* ZnRh$_4$Fe$_3$ in R$\bar{3}$m, #166, (11$\bar{2}$0)-oriented surface, terminated by ZnRh4Fe3 over ZnRh4Fe3: r2SCAN outward relaxation of surface Rh atoms relative to the slab center -0.10 Å, outward relaxation of surface Fe atoms relative to the slab center 0.00 Å, outward relaxation of surface Zn atoms relative to the slab center 0.08 Å
* Sc$_4$BBi$_2$ in I4/mmm, #139, (101)-oriented surface, terminated by half a plane of Sc over Bi: r2SCAN outward relaxation of surface Sc atoms relative to the slab center -0.07 Å
* MoCa$_2$O$_4$ in Pbca, #61, (010)-oriented surface, terminated by O over Ca: r2SCAN+U outward relaxation of surface O atoms relative to the slab center -0.20 Å
* Zn3(BO3)(PO4) in Cm, (010) surface, ending in half a plane of Zn over BO2: r2SCAN outward relaxation of surface Zn atoms relative to the slab center -0.39 Å